[r2SCAN] diamond cubic Si, Li-Sn pair (Li_i–Sn_Si): binding energy Eb (positive = bound) for Sn_Si^{0} + Li_i^{1+} ⇌ (Sn_Si-Li_i)^{1+} = 0.06 eV
[HSE06] 4H-SiC, F-P pair (F_i–P_Si): binding energy Eb (positive = bound) for Fermi energy at the valence band edge = -0.40 eV, binding energy Eb (positive = bound) for Fermi energy at mid-gap = 0.37 eV, binding energy Eb (positive = bound) for Fermi energy at the conduction band edge = 0.37 eV, binding energy Eb (positive = bound) for neutral pair from neutral constituents = 3.51 eV
[HSE06] beta-Ga2O3, Zr-Si pair (Zr_Ga–Si_Ga): binding energy Eb (positive = bound) for Fermi level at the host's own trapped hole's level = -0.22 eV, binding energy Eb (positive = bound) for Fermi energy at mid-gap = -0.22 eV, binding energy Eb (positive = bound) for Fermi energy at the conduction band edge = -0.22 eV, binding energy Eb (positive = bound) for neutral pair from neutral constituents = -0.22 eV
[HSE06] HfZrO4 (Pc, monoclinic), Ta-Ga pair (Ta_Hf–Ga_Hf), an ordered alloy (remark: the host may rearrange around Ga_Hf–Ta_Hf(+2); the host may rearrange around Ga_Hf(+1)): binding energy Eb (positive = bound) for Fermi level at the host's own trapped hole's level = 0.07 eV
[HSE06] alpha-quartz SiO2 (P3221), vacancy of O next to a vacancy of O (remark: v_O–v_O(+4) may not be converged): binding energy Eb (positive = bound) for Fermi energy at the valence band edge = 0.59 eV
[HSE06] m-ZrO2, Si-Cl pair (Si_Zr–Cl_O): binding energy Eb (positive = bound) for Fermi energy at mid-gap = 1.51 eV, binding energy Eb (positive = bound) for neutral pair from neutral constituents = 1.38 eV
[HSE06] wurtzite ZnO (P63mc, hexagonal), Ga-Cl pair (Ga_Zn–Cl_O): binding energy Eb (positive = bound) for Fermi energy at the valence band edge = -0.89 eV, binding energy Eb (positive = bound) for Fermi energy at mid-gap = -0.89 eV, binding energy Eb (positive = bound) for Fermi energy at the conduction band edge = -0.89 eV, binding energy Eb (positive = bound) for neutral pair from neutral constituents = -0.89 eV
[r2SCAN] hexagonal GaN, Si-Be pair (Si_Ga–Be_Ga): binding energy Eb (positive = bound) for Be_Ga^{1-} + Si_Ga^{1+} ⇌ (Be_Ga-Si_Ga)^{0} = 0.47 eV
[r2SCAN] InGaZnO4 (P2/m, monoclinic), Si-N pair (Si_Ga–N_O), an ordered alloy (remark: the host may rearrange around N_O(+2)): binding energy Eb (positive = bound) for N_O^{2+} + Si_Ga^{1+} ⇌ (N_O-Si_Ga)^{3+} = -0.41 eV
[HSE06] zinc-blende CdTe (F-43m, cubic), H-Ag pair (H_i–Ag_Cd): binding energy Eb (positive = bound) for Fermi energy at the valence band edge = 0.54 eV, binding energy Eb (positive = bound) for Fermi energy at mid-gap = 0.69 eV, binding energy Eb (positive = bound) for Fermi energy at the conduction band edge = 0.35 eV, binding energy Eb (positive = bound) for neutral pair from neutral constituents = 2.05 eV